Simulation summary

Within a dielectric-dependent hybrid + spin-orbit coupling, SrHfO3/PbHf0.5Sn0.5O3 on PbHf0.5Sn0.5O3(001) is found to have a valence band offset (SrHfO₃ relative to PbHf₀.₅Sn₀.₅O₃) of -1.079 eV, a computed band gap E_g of SrHfO₃ of 6.438 eV and a computed band gap E_g of PbHf₀.₅Sn₀.₅O₃ of 3.609 eV.

Within r²SCAN, a neutral vacant O site in Sr₇Nb₆O₂₁ (space group R3̄) is found to have a ΔM_tot per vacancy of 0.00 μ_B.

Within GGA-PBEsol, Ru6Sn5P (space group Immm) (remark: without LO-TO splitting) is found to have a top zone-centre optical mode of 229 cm⁻¹.

Within r²SCAN, Ba₃Pb₂SbO₉ (space group P1̄) is found to have a plasma energy of 2.62 eV, an rms band velocity at the Fermi level of 7.18 ×10⁵ m/s, a ρ·λ of 54.6 ×10⁻¹⁶ Ω m², a minimum plasma frequency of 2.42 eV, a largest principal value of ω_p of 2.99 eV and a figure of merit ρλ along the optimal transport axis of 47.6 ×10⁻¹⁶ Ω m².

Within r²SCAN, AgCuGa₂Se₄ (space group I4̄2m) is found to have a lowest ω_opt(Γ) (< 0 if imaginary) of 45.98 cm⁻¹, a directionally averaged lattice thermal conductivity κ_L at 300 K of 2.486 W/m·K, a c-axis lattice thermal conductivity at 300 K of 2.044 W/m·K and an isotropic average of the lattice thermal conductivity tensor at 300 K in the absence of isotopic disorder of 2.505 W/m·K.

Y₅RhAu₉ (space group Cm) was studied in r²SCAN, where its density equals 12.47 g/cm3, its signed distance to the hull of all other phases (positive above) equals 37 meV/atom, its atomisation energy per atom equals 4.66 eV per atom and its D(E_F) equals 0.36 per eV per atom.

SrSnN₂O₈ (space group C2/m) was studied in HSE06+BSE, where its binding energy E_b of the lowest-energy direct exciton equals 1.045 eV and its index of refraction at 589 nm (excitons included) equals 1.861.

Within r²SCAN, CuAuZn₅ (space group Imma) is found to have a DOS(E_F) of 0.21 per eV per atom.